Calculated properties

At the r²SCAN level, orthorhombic Hf-Mo-Fe compound Hf6MoFe5 [Cmmm] shows a hull distance of 111 meV atom⁻¹, a cohesive energy of 5.66 eV/atom, a D(EF) of 0.60 per eV per atom, a bare Sommerfeld coefficient of 17.0 mJ/(mol K²), a crystal density of 12.5 g/cm^3 and an E_form (SOC) of -0.081 eV/atom. At the r²SCAN level, orthorhombic calcium silver gold germanide (Ca3AgAu6Ge4) [Imm2] shows a hull distance of 20 meV atom⁻¹, a cohesive energy of 3.74 eV/atom, a D(EF) of 0.31 per eV per atom, a bare Sommerfeld coefficient of 10.1 mJ/(mol K²), a crystal density of 10.08 g/cm^3 and an E_form (SOC) of -0.525 eV/atom. According to r²SCAN, rhombohedral Ca-Pd-Zn-Al compound CaPdZnAl [R3m] has a hull distance of 57 meV atom⁻¹, a cohesive energy of 3.40 eV/atom, a D(EF) of 0.46 per eV per atom, a bare Sommerfeld coefficient of 4.36 mJ/(mol K²) and a crystal density of 4.73 g/cm^3. At the r2SCAN+rVV10 level, RbV5Te8 [C2/m] shows a hull distance of 0.0 meV atom⁻¹, a cohesive energy of 3.91 eV/atom, a D(EF) of 0.36 per eV per atom, a bare Sommerfeld coefficient of 12.0 mJ/(mol K²), a crystal density of 6.05 g/cm^3 and an E_form (SOC) of -0.649 eV/atom. At the r²SCAN level, tetragonal GeLa2Rh3Si4 [P-4m2] shows a hull distance of 87 meV atom⁻¹, a cohesive energy of 5.57 eV/atom, a D(EF) of 0.45 per eV per atom, a bare Sommerfeld coefficient of 10.7 mJ/(mol K²) and a crystal density of 7.13 g/cm^3. According to r²SCAN, orthorhombic Ba-Pd-Ag compound BaPd6Ag6 [Immm] has a hull distance of 18 meV atom⁻¹, a cohesive energy of 3.57 eV/atom, a D(EF) of 0.35 per eV per atom, a bare Sommerfeld coefficient of 10.7 mJ/(mol K²) and a crystal density of 10 g/cm^3. According to r²SCAN, tetragonal Ti-Rh-Sn compound Ti2Rh9Sn [P4/mmm] has a hull distance of 0.0 meV atom⁻¹, a cohesive energy of 5.68 eV/atom, a D(EF) of 0.78 per eV per atom, a bare Sommerfeld coefficient of 22.0 mJ/(mol K²), a crystal density of 11.01 g/cm^3 and an E_form (SOC) of -0.544 eV/atom. At the r²SCAN level, monoclinic Pt-Ag compound Pt6Ag5 [C2/m] shows a hull distance of 38 meV atom⁻¹, a cohesive energy of 4.44 eV/atom, a D(EF) of 0.62 per eV per atom, a bare Sommerfeld coefficient of 16.2 mJ/(mol K²), a crystal density of 16.09 g/cm^3 and an E_form (SOC) of -0.024 eV/atom. According to r²SCAN, orthorhombic AsCSc3 [Cmcm] has a hull distance of 0.0 meV atom⁻¹, a cohesive energy of 5.54 eV/atom, a D(EF) of 0.52 per eV per atom, a bare Sommerfeld coefficient of 6.15 mJ/(mol K²) and a crystal density of 4.25 g/cm^3. At the r²SCAN level, CaCu2Ga [R-3m] shows a hull distance of 13 meV atom⁻¹, a cohesive energy of 3.47 eV/atom, a D(EF) of 0.38 per eV per atom, a bare Sommerfeld coefficient of 3.56 mJ/(mol K²) and a crystal density of 5.20 g/cm^3. According to r²SCAN, orthorhombic lanthanum ruthenium germanide (La7Ru2Ge2) [Imm2] has a hull distance of 97 meV atom⁻¹, a cohesive energy of 4.87 eV/atom, a D(EF) of 0.86 per eV per atom, a bare Sommerfeld coefficient of 22.3 mJ/(mol K²) and a crystal density of 6.98 g/cm^3. According to r2SCAN+rVV10, monoclinic Ni-Bi compound NiBi2 [C2/m] has a hull distance of 1 meV atom⁻¹, a cohesive energy of 3.33 eV/atom, a D(EF) of 0.45 per eV per atom, a bare Sommerfeld coefficient of 3.21 mJ/(mol K²), a crystal density of 11.24 g/cm^3 and an E_form (SOC) of 0.049 eV/atom. According to r²SCAN, Mg2RhSi2 [C2/m] has a hull distance of 11 meV atom⁻¹, a cohesive energy of 4.14 eV/atom, a D(EF) of 0.26 per eV per atom, a bare Sommerfeld coefficient of 3.10 mJ/(mol K²) and a crystal density of 4.14 g/cm^3. According to r²SCAN, Ti2MnCu [Fm-3m] has a hull distance of 73 meV atom⁻¹, a cohesive energy of 4.19 eV/atom, a D(EF) of 0.88 per eV per atom, a bare Sommerfeld coefficient of 8.28 mJ/(mol K²) and a crystal density of 6.57 g/cm^3. At the r²SCAN level, CoTi2Te4 [C2/m] shows a hull distance of 71 meV atom⁻¹, a cohesive energy of 3.95 eV/atom, a D(EF) of 0.54 per eV per atom, a bare Sommerfeld coefficient of 8.89 mJ/(mol K²), a crystal density of 6.64 g/cm^3 and an E_form (SOC) of -0.630 eV/atom. At the r²SCAN level, rhombohedral Sr-Cu-Ga-Al compound Sr2Cu6GaAl [R-3m] shows a hull distance of 92 meV atom⁻¹, a cohesive energy of 3.46 eV/atom, a D(EF) of 0.44 per eV per atom, a bare Sommerfeld coefficient of 10.4 mJ/(mol K²) and a crystal density of 5.68 g/cm^3. At the r²SCAN level, YZrAu4 [P4/mmm] shows a hull distance of 4 meV atom⁻¹, a cohesive energy of 4.69 eV/atom, a D(EF) of 0.33 per eV per atom, a bare Sommerfeld coefficient of 4.62 mJ/(mol K²), a crystal density of 13.59 g/cm^3 and an E_form (SOC) of -0.797 eV/atom. According to r2SCAN+rVV10, monoclinic cesium copper protactinium sulfide (CsCuPaS4) [P21/m] has a hull distance of 24 meV atom⁻¹, a cohesive energy of 4.82 eV/atom, a D(EF) of 0.12 per eV per atom, a bare Sommerfeld coefficient of 1.89 mJ/(mol K²), a crystal density of 5.45 g/cm^3 and an E_form (SOC) of -1.385 eV/atom. According to r²SCAN, V2Co3B2 [Cmmm] has a hull distance of 86 meV atom⁻¹, a cohesive energy of 5.57 eV/atom, a D(EF) of 0.55 per eV per atom, a bare Sommerfeld coefficient of 9.10 mJ/(mol K²) and a crystal density of 7.28 g/cm^3. At the r²SCAN level, tetragonal Nb-V-Mo compound NbV2Mo [P4/mmm] shows a hull distance of 72 meV atom⁻¹, a cohesive energy of 5.39 eV/atom, a D(EF) of 1.10 per eV per atom, a bare Sommerfeld coefficient of 10.40 mJ/(mol K²) and a crystal density of 8.03 g/cm^3. According to r²SCAN, tetragonal ordered Ba0.5Sr0.5Zn [P4/mmm] has a hull distance of 58 meV atom⁻¹, a cohesive energy of 1.84 eV/atom, a D(EF) of 0.67 per eV per atom, a bare Sommerfeld coefficient of 3.14 mJ/(mol K²) and a crystal density of 4.67 g/cm^3. According to r²SCAN, La2Ag3Zn4Ga [P-4m2] has a hull distance of 71 meV atom⁻¹, a cohesive energy of 2.83 eV/atom, a D(EF) of 0.68 per eV per atom, a bare Sommerfeld coefficient of 16.1 mJ/(mol K²) and a crystal density of 7.48 g/cm^3. At the r²SCAN level, monoclinic La-Au-Al compound La2Au7Al3 [P2/m] shows a hull distance of 58 meV atom⁻¹, a cohesive energy of 4.23 eV/atom, a D(EF) of 0.44 per eV per atom, a bare Sommerfeld coefficient of 12.6 mJ/(mol K²), a crystal density of 11.9 g/cm^3 and an E_form (SOC) of -0.701 eV/atom. According to r²SCAN, cubic Hf-Rh-Cu compound HfRhCu4 [F-43m] has a hull distance of 16 meV atom⁻¹, a cohesive energy of 4.87 eV/atom, a D(EF) of 0.74 per eV per atom, a bare Sommerfeld coefficient of 10.50 mJ/(mol K²), a crystal density of 11.33 g/cm^3 and an E_form (SOC) of -0.303 eV/atom. At the r²SCAN level, orthorhombic strontium gold arsenide (SrAuAs2) [Cmcm] shows a hull distance of 122 meV atom⁻¹, a cohesive energy of 3.41 eV/atom, a D(EF) of 0.39 per eV per atom, a bare Sommerfeld coefficient of 3.72 mJ/(mol K²), a crystal density of 7.64 g/cm^3 and an E_form (SOC) of -0.685 eV/atom. According to r²SCAN, Nb2PtCu [P4/mmm] has a hull distance of 77 meV atom⁻¹, a cohesive energy of 5.94 eV/atom, a D(EF) of 0.68 per eV per atom, a bare Sommerfeld coefficient of 6.40 mJ/(mol K²), a crystal density of 11.87 g/cm^3 and an E_form (SOC) of -0.332 eV/atom. According to r²SCAN, tetragonal Mn-Sn compound Mn5Sn7 [I4mm] has a hull distance of 79 meV atom⁻¹, a cohesive energy of 3.21 eV/atom, a D(EF) of 0.50 per eV per atom, a bare Sommerfeld coefficient of 14.0 mJ/(mol K²), a crystal density of 7.20 g/cm^3 and an E_form (SOC) of 0.038 eV/atom. At the r²SCAN level, HfRhIrAl [I-4m2] shows a hull distance of 17 meV atom⁻¹, a cohesive energy of 6.72 eV/atom, a D(EF) of 0.21 per eV per atom, a bare Sommerfeld coefficient of 1.96 mJ/(mol K²), a crystal density of 13.46 g/cm^3 and an E_form (SOC) of -1.089 eV/atom. According to r²SCAN, tetragonal La-Rh-Ga compound LaRhGa3 [I4mm] has a hull distance of 52 meV atom⁻¹, a cohesive energy of 4.35 eV/atom, a D(EF) of 0.57 per eV per atom, a bare Sommerfeld coefficient of 6.65 mJ/(mol K²) and a crystal density of 7.57 g/cm^3. At the r²SCAN level, orthorhombic Ca-Ir-Au compound Ca6Ir2Au [Immm] shows a hull distance of 48 meV atom⁻¹, a cohesive energy of 3.78 eV/atom, a D(EF) of 0.42 per eV per atom, a bare Sommerfeld coefficient of 8.82 mJ/(mol K²), a crystal density of 5.60 g/cm^3 and an E_form (SOC) of -0.413 eV/atom. According to r2SCAN+rVV10, monoclinic Ba6Bi2Br3I [C2/m] has a hull distance of 46 meV atom⁻¹, a cohesive energy of 3.75 eV/atom, a D(EF) of 0.40 per eV per atom, a bare Sommerfeld coefficient of 11.4 mJ/(mol K²), a crystal density of 5.50 g/cm^3 and an E_form (SOC) of -1.708 eV/atom. According to r²SCAN, rhombohedral Mg-Zn-In compound Mg4Zn2In [R-3m] has a hull distance of 117 meV atom⁻¹, a cohesive energy of 1.76 eV/atom, a D(EF) of 0.38 per eV per atom, a bare Sommerfeld coefficient of 6.30 mJ/(mol K²) and a crystal density of 3.93 g/cm^3.